MgNbO6W [P2_12_12] by r2SCAN+U -> conventional cell volume (36 atoms) 406.4 Å³